Computed values

TiIr (Cmcm, #63)
functional: DFT (r2SCAN)
unit cell volume: 237.7 Å³
number of formula units Z: 8

HfS2 (Pbcn, #60)
functional: DFT (PBEsol)
conventional cell volume (12 atoms): 256.1 Å³